BaBeGeO4 (space group Pna21)
functional: r²SCAN
density: 4.92 g/cm³
energy above competing phases: 5 meV/atom
cohesive energy: 5.61 eV/atom

Pnma SrCO3(101) with a Fm-3m SrO(100) overlayer
functional: r²SCAN+rVV10
work of separation: 0.689 J/m²
shortest distance across: 2.44 Å
interface dipole: -0.479 eV

chalcopyrite CuBSe2
functional: r²SCAN
elastic constant (C11): 151 GPa
elastic constant (C12): 69.7 GPa
elastic constant (C13): 74.8 GPa
elastic constant (C33): 139 GPa
elastic constant (C44): 69.1 GPa
elastic constant (C66): 73.8 GPa

Bi2O2S (space group I4/mmm)
functional: Meep, on r²SCAN+rVV10 with the gap of HSE06
wire-grid extinction ratio at 248 nm: 39.8 dB
wire-grid transmittance at 248 nm: 41 %

FrV(SO4)2 (space group P-3)
functional: r²SCAN+U
other spins edge below the valence band top: 1.56 eV
other spins edge above the conduction band bottom: 1.29 eV

Ca2Pd3Ga2 intermetallic (space group C2/m)
functional: r²SCAN
bulk modulus: 72 GPa

ordered Ba0.5Sr0.5AuO4 (space group P1)
functional: GGA-PBEsol
formation energy: -1.10 eV per atom

MgGaAl intermetallic (space group P-6m2)
functional: r²SCAN
computed band gap: 0.00 eV

LuWO4 (lutetium tungsten oxide) (space group Cmmm)
functional: r²SCAN
lowest optical phonon at the zone centre (negative if imaginary): 51.89 cm⁻¹

Ba5CaMg4 (space group P4/mmm)
functional: r²SCAN
width of hyperbolic range: 0.00 eV
mean interband ε2 from 800 to 2500 nm: 25

GeSb4S7 (space group P21/m), F on S's site, site 2e at 0.39 0.25 0.04
functional: r²SCAN+rVV10 with HSE06 band edges
transition level above valence band (+1/-1): 1.38 eV
transition level below conduction band (+1/-1): 0.25 eV

La3BiO6 (lanthanum bismuth oxide) (space group R-3)
functional: GGA-PBEsol
volume: 17.7 Å³ per atom

Zn2TiO4 (zinc titanium oxide) (space group P4322), Nb dopant on a Ti site
functional: r²SCAN with HSE06 band edges
remark: further charges may be stable
zero phonon line (hole capture at charge 0): 3.52 eV
relaxation energy (hole capture at charge 0): 0.88 eV
mean phonon energy (hole capture at charge 0): 65 meV
lower bound on the Huang Rhys factor (hole capture at charge 0): 13.6
classical barrier to nonradiative capture (hole capture at charge 0): 1.99 eV
emission peak if radiative (hole capture at charge 0): 2.65 eV

Rb2VBr6 (rubidium vanadium bromide) (space group Immm)
functional: r²SCAN+U+rVV10
hole mass (along a): 1.2 m_e
hole mass (along b): 1.2 m_e
hole mass (along c): 2.0 m_e

NiSe4S2Br2 (space group P-1)
functional: r²SCAN+rVV10
mean Bader charge (Ni): 0.56 e
mean Bader charge (Se): 0.18 e
mean Bader charge (S): -0.21 e
mean Bader charge (Br): -0.44 e

TiMn2SiC2 (space group P63/mmc)
functional: r²SCAN
shear modulus: 107 GPa
Young's modulus: 272 GPa

C6H6BBrO2 (space group P-1)
functional: HSE
computed band gap: 4.54 eV

CaGa2SiN4 (space group I-42m)
functional: HSE03
computed smallest direct gap: 3.251 eV

epidote (Ca2FeAl2Si3O12(OH))
functional: r²SCAN+U
gap slope with pressure: -11.1 meV/GPa
computed gap slope with log volume: 1.33 eV
computed least direct gap slope with log volume: 1.30 eV
log moment slope with log volume: 0.02
hydrostatic bulk modulus: 119 GPa

pyroxene-type BiGaO3, +1.5% biaxial strain in the (010) plane
functional: GGA-PBEsol
remark: without LO-TO splitting
highest zone-center phonon: 698 cm⁻¹

K2SnBr4 (potassium tin bromide) (space group C2/m), (100) face, 6.2 Å film
functional: GGA-PBEsol
surface electron affinity: 2.27 eV

Ba6N3HBr2 (space group P-3m1)
functional: r²SCAN+rVV10
bulk over shear modulus: 2.02
longitudinal sound speed: 3.60 km/s
transverse sound speed: 1.96 km/s
mean sound speed: 2.19 km/s
Debye temperature: 217 K
minimum lattice thermal conductivity: 0.47 W/(m K)

I4/mmm In(101) on P-3m1 La2O3(0001)
functional: r²SCAN+rVV10
remark: this method failed a lab check: work of separation
work of separation: 0.553 J/m²

Ba12Ag6In intermetallic (space group Im-3)
functional: r²SCAN
electrons per atom (filled shells, Ba 5p): 6.0
band centre from the Fermi level (filled shells, Ba 5p): -14.52 eV
electrons per atom (filled shells, Ag 4d): 9.9
band centre from the Fermi level (filled shells, Ag 4d): -5.00 eV
electrons per atom (filled shells, In 5s): 1.7
band centre from the Fermi level (filled shells, In 5s): -4.64 eV